First-principles data

Cu2CdSnTeSe3 (Cm) was studied in HSE06 with spin–orbit coupling, where its electron effective mass along the lightest direction equals 0.085 m_0, its me* (heaviest direction) equals 0.099 m_0, its electron DOS effective mass equals 0.082 m_0, its effective density of states in the conduction band at room temperature equals 5.9e+17 per cm³, its mh* equals 0.50 m_0 and its minimum hole effective mass over all directions equals 0.29 m_0.